Calculated properties

We ran r2SCAN+U on CuO (space group Cccm) and found that its mean altermagnetic splitting is 0.197 eV and its lead of the best altermagnetic order over the best other is 6.3 meV per magnetic atom.